Computed values

r2SCAN shifted to the HSE06 gap run on triclinic Ag5F12Tl2 in #2 finished: static refractive index n(0) = 1.91, electronic contribution to the dielectric constant = 3.63, refractive index at 589 nm = 2.43, optical birefringence (λ → ∞) = 0.230, optical anisotropy Δn (589 nm) = 1.050, direct absorption onset at α = 1 μm⁻¹ = 2.02 eV
r2SCAN+U run on perovskite HoO3V finished: square root of the per-axis mean-square displacement (MSD) of Ho at 298 K = 0.065 Å, square root of the per-axis mean-square displacement (MSD) of V at 298 K = 0.056 Å, square root of the per-axis mean-square displacement (MSD) of O at 298 K = 0.073 Å